DFT results

According to r2SCAN+rVV10, NaCmPo2 (R-3m) has an E_hull of 0.0 meV atom⁻¹, a crystal binding energy relative to isolated atoms of 3.74 eV per atom, a density of 8.30 g cm⁻³, a M_tot of 0.00 μB per formula unit and a spin-orbit-corrected formation energy per atom of -1.097 eV per atom.

At the r2SCAN meta-GGA level, NaAcO2 (I4_1/amd) shows an E_hull of 0.0 meV atom⁻¹, a crystal binding energy relative to isolated atoms of 5.37 eV per atom, a density of 6.41 g cm⁻³ and a spin-orbit-corrected formation energy per atom of -2.797 eV per atom.

According to r2SCAN+rVV10, Li2SrCaCl6 (R3) has an E_hull of 42 meV atom⁻¹, a crystal binding energy relative to isolated atoms of 4.06 eV per atom and a density of 2.50 g cm⁻³.

At the r2SCAN+U level, NaIn2UI6 (R3) shows an E_hull of 28 meV atom⁻¹ and a density of 4.61 g cm⁻³.

According to r2SCAN+rVV10, NaLiPu2Br8 (P2/m) has an E_hull of 51 meV atom⁻¹, a crystal binding energy relative to isolated atoms of 3.66 eV per atom, a density of 5.06 g cm⁻³ and a spin-orbit-corrected formation energy per atom of -1.808 eV per atom.

At the r2SCAN+rVV10 level, Tl3YSe3 (P21/m) shows an E_hull of 8 meV atom⁻¹, a crystal binding energy relative to isolated atoms of 3.88 eV per atom, a density of 7.11 g cm⁻³ and a spin-orbit-corrected formation energy per atom of -1.041 eV per atom.

According to r2SCAN+U, MgMnP4O12 (C2/c) has an E_hull of 5 meV atom⁻¹ and a density of 2.97 g cm⁻³.

According to r2SCAN meta-GGA, NaGdFeH6 (F-43m) has an E_hull of 0.0 meV atom⁻¹, a crystal binding energy relative to isolated atoms of 3.13 eV per atom and a density of 5.02 g cm⁻³.